Calculated properties

formula  space group  functional  adsorption energy of H from the exchange-correlation functional chosen for this run [eV]
AgCu2AsTe4 (112)  I-42m, #121  r²SCAN+rVV10  -0.35